First-principles data

| crystal | symmetry | theory | remark | result |
|---|---|---|---|---|
| CuAl2-type AgIn$_2$ | - | r²SCAN+rVV10 | - | unit cell volume 263.3 Å³; number of atoms in the cell 12 |
| Na$_2$BrCl | P4/mmm, #123 | PET-OMAD-S (machine-learned potential) | - | unit cell volume 96.76 Å³; number of formula units Z 1 |
| Na$_2$In$_2$GeSe$_6$ | Cc, #9 | hybrid DFT (HSE06) | - | unit cell volume 1311 Å³; number of atoms in the cell 44; volume per atom 29.80 Å³ |
| HfNb$_2$ | Cmcm, #63 | hybrid DFT (HSE06) | - | unit-cell volume 232.7 Å³; number of atoms in the cell 12; volume per atom 19.39 Å³ |
| SrLa2ZnO5 | Ccce | DFT (r2SCAN) | - | volume of the unit cell (Z = 8) 1088 Å³ |
| CaPd$_2$P$_2$ | I4/mmm, #139 | DFT (r2SCAN) | - | unit cell volume 166.6 Å³; number of atoms in the cell 10 |
| Mg2NiZn3 | R-3m | DFT (r2SCAN) | - | cell volume V (hexagonal axes) 268.7 Å³; number of atoms in the cell 18 |
| polar orthorhombic zirconium oxide | - | rigid-ion Morse (force field) | - | unit cell volume 137.0 Å³; number of formula units Z 4 |
| FeBe$_3$Al$_2$ | P6$_3$/mmc, #194 | DFT (r2SCAN) | - | unit cell volume (12 atoms) 126.5 Å³; volume per atom 10.54 Å³ |
| CsMnF$_4$ | R-3, #148 | r²SCAN+U+rVV10 | - | unit cell volume (hexagonal axes) 959.6 Å³; number of formula units Z 9 |
| TaNb$_2$V$_3$Mn$_6$ | Cmmm, #65 | DFT (PBEsol) | doubtful: it relaxed to a cell whose proportions differ from the given one's by over 8% | unit cell volume 304.3 Å³; number of formula units Z 2 |
| AgAl$_3$ | Cmmm, #65 | MACE-MPA-0 (machine-learned potential) | - | unit cell volume 133.5 Å³; number of formula units Z 2 |
| NiMnTi2O6 | R3 | r²SCAN+U | - | volume of the conventional unit cell (hexagonal axes) 315.3 Å³; number of atoms in the cell 30 |
| Ba3SrCa2F6 | C2/m | SG4 | - | cell volume V (24 atoms) 634.2 Å³ |
| Cu2Ni3S4 | P321 | r²SCAN+rVV10 | - | unit cell volume 1013 Å³; number of atoms in the cell 72 |
| Sc$_5$SbTe$_5$ | C2/m, #12 | r²SCAN+rVV10 | - | cell volume 594.4 Å³; number of atoms in the cell 22 |
| NaNbRhIn | F-43m, #216 | DFT (r2SCAN) | - | unit cell volume 272.7 Å³; number of atoms in the cell 16; volume per atom 17.04 Å³ |
| lithium trivanadate | P2$_1$/m, #11 | r²SCAN+rVV10 | - | unit cell volume 263.5 Å³; number of formula units Z 2 |
| ordered Ga$_{0.5}$Al$_{0.5}$P | R3m, #160 | PET-OMAD-S (machine-learned potential) | - | conventional cell volume (hexagonal axes, 12 atoms) 243.5 Å³ |
| MgHgZn3S5 | R3m | PET-MAD-S 1.6 (machine-learned potential) | - | unit cell volume (hexagonal axes, 30 atoms) 641.8 Å³ |
| Ag1 Al1 In1 Li1 Se4 | I-4, #82 | HSE06+D3 | - | unit cell volume 386.7 Å³; number of atoms in the cell 16 |
| Pb2GeO4 | P42/mbc | DFT (r2SCAN) | - | conventional cell volume 435.7 Å³; number of formula units Z 4 |
| Lu$_3$Y$_2$Ge$_3$ | Cmcm, #63 | DFT (r2SCAN) | - | unit cell volume 757.4 Å³; number of formula units Z 4 |
| Ga2AlB3N2As4 | Cm | DFT (PBEsol) | - | conventional cell volume (24 atoms) 347.0 Å³ |
| MgLa$_2$HfO$_6$ | R-3, #148 | r²SCAN+D3(BJ)-ATM | - | unit cell volume (hexagonal axes) 389.2 Å³; number of formula units Z 3 |
| CrSnSbO$_6$ | P4$_2$nm, #102 | hybrid DFT (HSE06) | - | unit cell volume (Z = 2) 200.5 Å³ |
| L10 VIr | P4/mmm, #123 | DFT (r2SCAN) | - | volume of the unit cell (Z = 1) 27.46 Å³ |
| MnFeCo$_2$P$_2$ | Pmn2$_1$, #31 | SevenNet-l3i5 (machine-learned potential) | - | conventional cell volume 132.5 Å³; number of atoms in the cell 12 |
| Mg$_4$Sn$_3$GeN$_8$ | P1, #1 | PET-MAD-S 1.6 (machine-learned potential) | - | volume of the conventional unit cell 214.8 Å³; number of formula units Z 1 |
| Hf$_2$AlGe$_4$ | P-4m2, #115 | DFT (r2SCAN) | - | conventional cell volume 130.3 Å³; number of atoms in the cell 7 |
| Ta$_2$Pt | I4/mmm, #139 | DFT (r2SCAN) | - | conventional cell volume 101.5 Å³; number of formula units Z 2 |
| Cs$_5$TeCl$_4$ | I4/m, #87 | r²SCAN+rVV10 | - | conventional cell volume 1464 Å³; number of formula units Z 4 |